Task: estimate the DFT-r2SCAN result for thallium borohydride (F-43m).
Answer: energy above the convex hull 8 meV per atom, cohesion energy 3.01 eV per atom, mass density 4.66 g/cm3 and energy of formation including the spin-orbit interaction -0.047 eV per atom